DFT results

Q: What does DFT (r2SCAN) give for ScZrCoPt (#216)?
A: The density is 9.33 g/cm³, the energy above competing phases is 70 meV/atom, the cohesive energy is 5.78 eV/atom and the states at Fermi level is 0.57 per eV per atom.